Computed values

## AgWSbO6 in P-31c
r²SCAN results
electron Fröhlich coupling constant: 2.91
binding energy of the electron polaron: 114 meV
polaron-renormalized electron effective mass: 1.3 m0
hole Fröhlich coupling constant: 3.72
hole polaron stabilization energy: 169 meV
polaron mass for holes: 4.2 m0